{"compound": "cubic Ni3Ga4Ge3", "space_group": "Im-3m, no. 229", "method": "r²SCAN", "cell volume (Z = 4) [Å³]": 596.8}
{"compound": "tetragonal BaZn3Ga", "space_group": "I4mm, no. 107", "method": "AM05", "cell volume [Å³]": 212.8, "number of atoms in the cell": 10}
{"compound": "orthorhombic WV3O8", "space_group": "Pmmm, no. 47", "method": "PW91", "cell volume (12 atoms) [Å³]": 125.2}
{"compound": "trigonal NbMoSi2C4", "space_group": "P3m1, no. 156", "method": "GGA-PBEsol", "cell volume (Z = 2) [Å³]": 188.8, "volume per atom [Å³]": 11.80}
{"compound": "orthorhombic HfRhPtCu", "space_group": "Pmmm, no. 47", "method": "r²SCAN", "cell volume [Å³]": 59.88, "number of atoms in the cell": 4}
{"compound": "orthorhombic Ga5As4Bi", "space_group": "Imm2, no. 44", "method": "PET-OMat-S (machine-learned potential)", "cell volume (20 atoms) [Å³]": 511.3}
{"compound": "hexagonal Nb2PAs", "space_group": "P-6m2, no. 187", "method": "GGA-PBE", "cell volume [Å³]": 67.13, "number of formula units Z": 1}
{"compound": "monoclinic YScTl2Se4", "space_group": "P2/m, no. 10", "method": "r²SCAN", "cell volume (Z = 1) [Å³]": 221.5}
{"compound": "monoclinic InAl2Se3", "space_group": "C2/m, no. 12", "method": "rVV10", "cell volume (Z = 4) [Å³]": 657.6}
{"compound": "tetragonal TiCu3S4", "space_group": "I-42m, no. 121", "method": "HSE", "cell volume (Z = 2) [Å³]": 300.3}
{"compound": "trigonal VWP2", "space_group": "P-3m1, no. 164", "method": "r2SCAN+SOC", "cell volume (4 atoms) [Å³]": 55.19}
{"compound": "TaMo5", "space_group": "C2/m", "method": "r²SCAN", "cell volume (Z = 2) [Å³]": 191.7}